With r2SCAN-L, we obtain for Cr<sub>5</sub>V in Cmmm (remark: doubtful: it includes the strain energy of another functional's geometry) a formation energy of 0.02 eV/atom. With HSE06 + SOC, we obtain for SnPtTh in F-43m an undoped Seebeck coefficient at 600 K of -13 μV K⁻¹ and an undoped Seebeck coefficient at 900 K of -15 μV K⁻¹. With r2SCAN+U, we obtain for VTaScO<sub>6</sub> in P4<sub>2</sub>nm an average Bader charge of Sc of 2.14 e, an average Bader charge of Ta of 3.05 e, an average Bader charge of V of 2.27 e and an average Bader charge of O of -1.24 e. With PBEsol+D3(BJ), we obtain for KH<sub>2</sub>N in P2<sub>1</sub>2<sub>1</sub>2 a computed bandgap energy of 2.40 eV. Calculations on K2SnAs2S6 in P-3 (at 300 K) with r2SCAN+rVV10 yield an ω at 50% κ<sub>ph</sub> accumulation (100 nm grains) of 46 cm⁻¹ and an ω at 90% κ<sub>ph</sub> accumulation (100 nm grains) of 123 cm⁻¹. With r2SCAN+rVV10, we obtain for La<sub>2</sub>Sb<sub>2</sub>TeS in P4mm an average volume of lanthanum atoms by Bader partitioning of 22.1 Å3, an average volume of antimony atoms by Bader partitioning of 30.7 Å3, an average volume of tellurium atoms by Bader partitioning of 36.6 Å3 and an average volume of sulfur atoms by Bader partitioning of 31.0 Å3. Calculations on TaHfLaO<sub>6</sub> in P-31c (calculated at 300 K) with DFT (r2SCAN) yield a median mean free path of heat-carrying phonons of 21 nm, a median group velocity of heat-carrying phonons of 2.4 km s⁻¹ and a thermal-conductivity-weighted median phonon lifetime of 8.7 ps. In the lab, Al2Se3 (defect wurtzite, P63mc) shows a density of 3.91 g/cm³. In the lab, Al2Se3 (phase not stated) shows a cohesive energy of 3.93 eV per atom (heats of formation). With r2SCAN+rVV10, we obtain for aluminum selenide in Pmmn (spin polarisation off) a density of 3.73 g/cc and a cohesive energy (E<sub>coh</sub>) of 4.09 eV/atom. With r2SCAN + SOC, we obtain for ilmenite silver bismuthate (remark: The undoped crystal's own electrons and holes change the coefficient by 10 μV/K or more up to 10²¹ per cm³ at 300 K, up to 10²¹ at 600 K and up to 10²¹ at 900 K, and the second set's often at heavier doping and lower temperature too. Those values, of which some even have their sign reversed, hang on the overlap, and on giving electrons and holes the same relaxation time. r2SCAN can close a real gap. HSE06 gives these bands no gap) an undoped Seebeck coefficient at 300 K of -20 μV K⁻¹, an undoped Seebeck coefficient at 600 K of -43 μV K⁻¹ and an undoped Seebeck coefficient at 900 K of -52 μV K⁻¹. Measurements on KAlO2 (Pbca) find a formation enthalpy of -1141 kJ/mol (298 K). Calculations on potassium aluminate in I-42d with r2SCAN+D3(BJ) yield a formation energy of -2.85 eV/atom. Calculations on MoP<sub>2</sub>O<sub>7</sub> in C2 with hybrid DFT (HSE06) yield a computed lowest direct bandgap of 1.99 eV. With r2SCAN+rVV10, we obtain for LaPb<sub>2</sub>NaI<sub>8</sub> in P2/m a Pb 6s PDOS per atom integrated over occupied states of 2.0, an occupied Pb 6s band centre relative to the VBM of -6.84 eV, a Pb 6p PDOS per atom integrated over occupied states of 1.6, a La 5d PDOS per atom integrated over occupied states of 1.7, a La 4f PDOS per atom integrated over occupied states of 0.2 and an occupied La 4f band centre relative to the VBM of -0.97 eV. Calculations on InFr<sub>2</sub>Cl<sub>4</sub> in I4/mmm with r2SCAN+rVV10 yield a formation energy of -1.86 eV/atom. With r2SCAN with HSE06 band edges, we obtain for Li on Sr's site in brownmillerite Sr2In2O5 in Ima2 (in the growth that favours it most) (remark: further charges may be stable) a formation energy E<sub>f</sub> of the defect with charge +1 for a Fermi level at the top of the valence band of 2.88 eV, a formation energy E<sub>f</sub> of the defect with charge 0 for a Fermi level at the top of the valence band of 1.94 eV and a formation energy E<sub>f</sub> of the defect with charge -1 for a Fermi level at the top of the valence band of 2.28 eV. Calculations on CdMgTe<sub>2</sub> in P3m1 with HSE06 + SOC yield a thermopower of the undoped material at 900 K assuming DOS-proportional scattering of -618 μV K⁻¹. Calculations on P63/mmc BN(0001) on I4/mmm Ca2ZnN2(110) with r2SCAN+rVV10 with HSE06 band edges yield a valence band step from the substrate to the film of -1.52 eV and a conduction band step from the substrate to the film of 2.40 eV. With DFT (r2SCAN), we obtain for AlNbRh<sub>2</sub> in P4/mmm a computed bandgap energy of 0.00 eV. Calculations on Ti<sub>7</sub>MnCaSr<sub>7</sub>O<sub>24</sub> in R3m with r2SCAN+U yield a shortest Mn–O bond length of 1.91 angstrom, a shortest Ti–O bond length of 1.92 angstrom, a shortest Ca–O bond length of 2.61 angstrom and a shortest Sr–O bond length of 2.72 angstrom. With r2SCAN+rVV10 with HSE06 band edges, we obtain for the Ba<sub>2</sub>ZnN<sub>2</sub>(110)/CuInSe<sub>2</sub>(101) interface a valence band step from the substrate to the film of -0.165 eV and a conduction band step from the substrate to the film of 0.277 eV. With DFT (r2SCAN), we obtain for Ta3Nb6Rh in P21/m an ω<sub>p</sub> of 4.36 eV, an rms Fermi velocity ⟨v_F²⟩^(1/2) of 3.83 ×10⁵ m/s, a ρλ of 10.7 ×10⁻¹⁶ Ω m², a lowest Drude plasma frequency of 4.14 eV, a highest plasma frequency ω<sub>p</sub> in any direction of 4.69 eV and a ρλ along the most favorable axis of 9.63 ×10⁻¹⁶ Ω m². With DFT (r2SCAN), we obtain for Sm<sub>3</sub>NaSiS<sub>7</sub> in P6<sub>3</sub> a largest component of the Pockels tensor of 1.48 pm/V, a (n³r)_max of 23.8 pm/V and a maximum electro-optic figure of merit n³r/ε (ε along the field) of 1.33 pm/V. Calculations on IrTaV<sub>2</sub> in P4<sub>2</sub>/mmc with DFT (PBEsol) yield a frequency of the lowest Γ-point optical mode (negative values denote imaginary frequencies) of 114.3 cm⁻¹, a phonon-limited in-plane resistivity ρ<sub>ab</sub> at 300 K of 33.91 μΩ·cm, a c-axis ρ<sub>e</sub>-ph at 300 K of 35.51 μΩ·cm, an EPC constant λ of 0.427 and an electron mean free path at 300 K of 4.487 nm. Calculations on AlAu<sub>2</sub>Te<sub>3</sub> in Cc with r2SCAN+rVV10 yield an occupied Te 5p band centre relative to E<sub>F</sub> of -3.26 eV. With DFT (r2SCAN), we obtain for Ag<sub>6</sub>Y<sub>2</sub>La in P6/mmm a main component V<sub>zz</sub> of the EFG tensor at La of 11.4 ×10²¹ V/m², an electric field gradient asymmetry η at the lanthanum nucleus of 0.00, a magnitude of C<sub>Q</sub>(La) of 56.9 MHz, a highest-frequency La NQR line of 12.2 MHz, a main component V<sub>zz</sub> of the EFG tensor at Y of -0.51 ×10²¹ V/m² and an electric field gradient asymmetry η at the yttrium nucleus of 0.00. With HISS, we obtain for a (010)-oriented slab of Ga<sub>2</sub>Sr<sub>2</sub>BaSi<sub>2</sub> (≈12-Å-thick layer, indices in the ordered crystal's lattice basis) a DOS within ~0.2 eV of E<sub>F</sub> of 0.364 states/eV per atom. With r2SCAN shifted to the HSE06 gap, we obtain for Cr<sub>3</sub>Mg<sub>2</sub>LuS<sub>8</sub> in R-3m a n<sub>∞</sub> of 2.50, an electronic dielectric constant of 6.23, a refractive index n (λ = 589 nm) of 2.68, a double refraction at long wavelengths of 0.058, a Δn(589 nm) of 0.078 and an Abbe number of 8.7. With DFT (r2SCAN), we obtain for ScZr4N4 in I4/m a compression modulus of 204 GPa. Calculations on C<sub>28</sub>H<sub>18</sub>N<sub>4</sub>O<sub>2</sub> in P-1 with r2SCAN+rVV10 yield a main component V<sub>zz</sub> of the EFG tensor at O of 17.2 ×10²¹ V/m², an electric field gradient asymmetry η at the oxygen nucleus of 0.71, a magnitude of C<sub>Q</sub>(O) of 10.7 MHz and a highest-frequency O NQR line of 2.96 MHz. With r2SCAN+rVV10 shifted to the HSE06 gap, we obtain for C<sub>7</sub>H<sub>8</sub>Cl<sub>2</sub>O<sub>4</sub> in C2 a direct optical absorption onset E<sub>onset</sub> at 1 μm⁻¹ of 5.52 eV, a computed offset of the absorption onset above the band gap of 0.21 eV, a direct optical absorption onset E<sub>onset</sub> at 10 μm⁻¹ of 6.91 eV, a direct absorption coefficient at 589 nm of 0.00 per μm and a maximum theoretical PV efficiency for a 0.5-micrometer-thick absorber (direct absorption only) of 0.0 %. With r2SCAN+rVV10, we obtain for KI<sub>2</sub> in C2/m an electron DOS effective mass of 4.0 mₑ, an effective conduction band density of states (300 K) of 2e+20 per cm³, a splitting between the lowest and second-lowest conduction bands of 2.38 eV, a hole eff. mass of 0.59 mₑ, an effective hole mass for density of states calculations of 2.8 mₑ and an effective density of states for holes at T = 300 K of 1.1e+20 per cm³. With DFT (r2SCAN), we obtain for Li5Pt2H9 in I4/mcm a ΔE<sub>hull</sub> of 4 meV atom⁻¹, a cohesive energy (E<sub>coh</sub>) of 3.00 eV/atom, a density of 4.93 g/cc and a heat of formation with spin-orbit effects included of -0.478 eV/atom. With DFT (r2SCAN), we obtain for Rh<sub>2</sub>FeCr in I-4m2 an interband part of Im ε(ω) at a photon energy of 3 eV of 25 and an interband part of Im ε(ω) at a photon energy of 5 eV of 6.6.